Calculated properties

[r²SCAN+rVV10] Th-Ga compound ThGa2 (I4_1/amd, tetragonal): mass density = 9.37 g/cm³, decomposition energy ΔE_d (compound minus competing phases) = -102 meV/atom, E_coh = 4.89 eV per atom, total density of states (TDOS) at E_F = 0.12 per eV per atom